DFT results

[HSE06] 2H-CuScO2 (P63/mmc): total magnetic moment = 0.00 μB/formula unit
[r²SCAN] Cr2PtN (Pmmn): magnetic moment per formula unit = 0.00 μB
[r²SCAN] hexagonal CsHf24Sb20Te8 (P-6m2): net magnetic moment = 0.00 μB/formula unit
[LDA] Sr2ZrRuO6 (I4/m) (remark: another spin order may be lower): net moment = 1.99 μB/formula unit
[r²SCAN] triclinic Ti4V2Mo5 (P-1): total magnetic moment = 0.00 μB per formula unit
[r²SCANh] tetragonal CaZnTi2O6 (P42mc): total magnetic moment = 0.00 μB per formula unit
[LDA] orthorhombic FeCo3Ni2 (Amm2) (remark: another spin order may be lower): magnetic moment = 7.99 μB/formula unit
[PBE] Li2CuMo2O8 (P-1) (remark: another spin order may be lower): net magnetic moment = 1.00 μB/formula unit
[r²SCAN] cubic LiAlMn4Se8 (F-43m) (remark: not the ground state): net moment per formula unit = 16.00 μB
[r²SCAN+rVV10] orthorhombic Tl2Pt3S4 (Immm): total spin moment = 0.00 μB/formula unit
[r²SCAN] triclinic Si(BO3)Cl (P-1): total magnetic moment = 0.00 μB/formula unit
[r²SCAN] Ni6InPb (P4/mmm) (remark: the magnetic order is undecided): magnetic moment per formula unit = 0.00 μB
[AM05] V2AlGaO6 (R3): magnetic moment = 4.00 μB per formula unit
[r²SCAN] tetragonal RbFeRhAs2 (I-4m2): magnetic moment = 0.00 μB/formula unit
[TM] orthorhombic CuGeO3 (remark: other calculations of this phase find no net moment): total spin moment = 1.0 μB per formula unit
[MS-PBEl] ErV2 (P6/mmm) (remark: another spin order may be lower): magnetic moment per formula unit = 2.95 μB
[r²SCAN] hexagonal Gd2O3 (P-3m1): magnetic moment per formula unit = 0.00 μB
[LDA] hexagonal Co4PdPt3 (P-6m2) (remark: another spin order may be lower): magnetic moment = 8.75 μB per formula unit
[r²SCAN] Rb2Al2O(OH)6 (Aea2): magnetic moment = 0.00 μB per formula unit
[r²SCAN] Mg4Hg3In (Pmmm): magnetic moment per formula unit = 0.00 μB
[r²SCAN] antiperovskite Ti3TlN: total spin moment = 0.00 μB per formula unit
[r²SCAN] monoclinic Sr2Bi2O2S3 (C2/m): total magnetic moment per formula unit = 0.00 μB
[HSE06] La2Ti2O7 (Cmc21): magnetic moment = 0.00 μB/formula unit
[r²SCAN+rVV10] tetragonal CsRh2Sb2 (I4/mmm): total spin moment = 0.00 μB/formula unit
[PBE] ReBe2 (P63/mmc): total spin moment per formula unit = 0.00 μB
[r²SCAN] hexagonal Ca2MgAl3 (P63/mmc): total spin moment = 0.00 μB/formula unit
[PBE] rhombohedral CrGeSeTe (R3m) (remark: another spin order may be lower): total spin moment = 4.00 μB per formula unit
[r²SCAN] monoclinic LiLuHfTaO5N (P21): total magnetic moment = 0.00 μB per formula unit
[M06-SX] tetragonal Cu2MnSiSe4 (I-42m) (remark: other calculations of this phase find no net moment): magnetic moment per formula unit = 5.00 μB
[r²SCAN] Ca4MnO6 (R-3c): magnetic moment per formula unit = 0.00 μB
[PBE] zinc-blende GaAs (F-43m): magnetic moment per formula unit = 0.00 μB
[r²SCAN] cubic FeNiO2 (Fd-3m) (remark: not the ground state): total spin moment = 6.0 μB per formula unit